| Compound | Space group | Theory | Remark | Energy of mixing from CdZn5O6 and CdMg5O6 in the Cm structure [meV/atom] |
|---|---|---|---|---|
| monoclinic CdMg₄ZnO₆ | Cm, no. 8 | DFT-LDA | doubtful: it includes the strain energy of another functional's geometry | -2.167 |